Crystal & Symmetry & Functional & Result \\
\hline
HfScTa$_2$Ga$_2$ & Imma & PBEsol & unit cell volume 444.3 Å³; number of atoms in the cell 24 \\
Nb3MoCN2 & Immm & PET-OMat-S (machine-learned potential) & cell volume (14 atoms) 168.7 Å³ \\